Computed values

α-WC was studied in r2SCAN, where its compressive thermal stress along a per unit temperature rise in a fixed cell at room temperature equals 4.1 MPa/K, its b-axis thermal pressure coefficient at room temperature equals 4.1 MPa/K and its compressive thermal stress along c per unit temperature rise in a fixed cell at room temperature equals 4.5 MPa/K.
C3H8BrNPd [P21/c, no. 14] was studied in r2SCAN+rVV10, where its heat of formation equals -0.19 eV atom⁻¹.